InFe (No. 221) by PBEsol => volume of the conventional unit cell (2 atoms) 30.73 Å³, volume per atom 15.36 Å³
CaFeVP₄O₁₄ (No. 1) by r2SCAN+U => volume of the conventional unit cell 263.6 Å³, number of formula units Z 1
FeF₂ (No. 136) by PBEsol => cell volume V 71.01 Å³, number of formula units Z 2
BaAgZn6 (P4/mmm) by BEEF-vdW => unit cell volume 177.9 Å³, number of formula units Z 1, volume per atom 22.24 Å³
RhSm₂Sr₅ (No. 166) by r2SCAN => conventional cell volume (hexagonal axes) 1100 Å³, number of atoms in the cell 24
GeZr₃O₈ (No. 115) by MACE-MPA-0 (machine-learned potential) => unit-cell volume 137.9 Å³, number of atoms in the cell 12, volume per atom 11.49 Å³
Ag2GaAl2 (P2/m) by mBEEF => conventional cell volume 90.59 Å³, number of formula units Z 1, volume per atom 18.12 Å³
LuLi₃I₆ (No. 5) by r2SCAN+rVV10 => volume of the conventional unit cell (Z = 2) 646.2 Å³
Sr2Ca6Au (Fm-3m) by r2SCAN => cell volume (Z = 4) 1543 Å³
Ni₉N (No. 12) by r2SCAN => conventional cell volume (Z = 2) 204.2 Å³
MoTa₂S₆ (No. 8) by r2SCAN+rVV10 => unit cell volume 341.8 Å³, number of formula units Z 2, volume per atom 18.99 Å³
Ga₄CoIrSc₂ (No. 38) by MACE-MPA-0 (machine-learned potential) => cell volume V 258.4 Å³, number of atoms in the cell 16